{"formula": "Bi4Nb2O11", "sg": "P-1", "case": "electrons", "xc": "r2SCAN + spin-orbit coupling", "Seebeck coefficient at 300 K and a carrier concentration of 1e+18 cm⁻³ [μV K⁻¹]": -627, "Seebeck coefficient at 300 K and a carrier concentration of 1e+19 cm⁻³ [μV K⁻¹]": -429, "Seebeck coefficient at 300 K and a carrier concentration of 1e+20 cm⁻³ [μV K⁻¹]": -234, "Seebeck coefficient at 300 K and a carrier concentration of 1e+21 cm⁻³ [μV K⁻¹]": -54}
{"formula": "Cu2SrP2", "sg": "I4/mmm", "xc": "r2SCAN", "ħω_p (intraband, unscreened) [eV]": 2.56, "lowest-energy plasmon [eV]": 16.01, "percentage of solar radiation absorbed by an opaque slab [%]": 58, "luminous transmittance of a 10 nm thick film [%]": 34, "hyperbolic spectral bandwidth Δ(ħω) [eV]": 0.07, "average interband ε₂ between 800 and 2500 nm": 8.9}
{"formula": "Cu4Zr3Si4", "sg": "Immm", "xc": "phonons alone in r2SCAN, at 300 K", "r2SCAN electron mean free path at 300 K [nm]": 4.6}
{"formula": "TiCsPS5", "sg": "P-1", "xc": "r2SCAN+rVV10", "E_f [eV/atom]": -1.12}
{"formula": "LaTeF", "sg": "P-6m2", "xc": "r2SCAN", "in-plane (ab) electron effective mass [m₀]": 0.35, "c-axis electron effective mass [m₀]": 0.31}
{"formula": "BiSnSc4O", "sg": "Cmcm", "xc": "r2SCAN", "E_f [eV/atom]": -1.39}
{"formula": "Be3Sb2", "sg": "Ia-3", "case": "no spin", "xc": "HSE06+D3", "E_f [eV/atom]": 0.32}
{"formula": "Al2Pt9Ta", "sg": "P4/mmm", "xc": "r2SCAN", "remark": "metallic, and in good metals electrons carry most of the heat", "K/G": 2.55, "v_l [km s⁻¹]": 4.59, "shear wave velocity [km s⁻¹]": 2.33, "Debye velocity [km s⁻¹]": 2.61, "Debye temperature θ_D [K]": 315, "minimum phonon thermal conductivity [W/(m K)]": 0.84}